Calculated properties

Formula; Symmetry; Functional; Volume [Å³ per atom]
Mg₂BeCd₂HgS₆; Pm; DFT-PBEsol; 22.1